Crystal & Space group & Functional & Result \\
\hline
Au2InGa2 & P63/mmc, No. 194 & DFT (r2SCAN) & unit-cell volume 201.4 Å³; number of atoms in the cell 10 \\
TaMoGeSi3 & Amm2, No. 38 & DFT-PBE & conventional cell volume 175.4 Å³; number of formula units Z 2; volume per atom 14.61 Å³ \\
ZrRu2Si2 & I4/mmm, No. 139 & r2SCAN+SOC & volume of the unit cell (10 atoms) 155.1 Å³; volume per atom 15.51 Å³ \\
YBiTe3 & R3m, No. 160 & r2SCAN+rVV10 & unit cell volume (hexagonal axes) 517.6 Å³; number of atoms in the cell 15 \\
CaY2Zn2Au & I4mm, No. 107 & MACE-MPA-0 (machine-learned potential) & unit cell volume (24 atoms) 567.5 Å³; volume per atom 23.65 Å³ \\
TiCrS3 & R3c & DFT-PBE & unit-cell volume (hexagonal axes, Z = 6) 512.4 Å³ \\
Th11Ru12C18 & I-43m, No. 217 & DFT (r2SCAN) & cell volume 1260 Å³; number of formula units Z 2; volume per atom 15.36 Å³ \\
RbCrSn2Cl8 & P-1, No. 2 & r2SCAN+U+rVV10 & volume of the unit cell (12 atoms) 332.9 Å³; volume per atom 27.74 Å³ \\
TlHgAuS2 & P2/c & r2SCAN+rVV10 & unit cell volume 251.4 Å³; number of atoms in the cell 10 \\
CuPt4Pd3 & Fmmm, No. 69 & DFT-PBEsol & cell volume V 460.1 Å³; number of formula units Z 4; volume per atom 14.38 Å³ \\
KBa2O6At & R-3, No. 148 & DFT (r2SCAN) & conventional cell volume (hexagonal axes) 521.0 Å³; number of atoms in the cell 30 \\
ZnSnO2 & P4mm, No. 99 & DFT (LDA) & unit-cell volume (Z = 1) 61.49 Å³ \\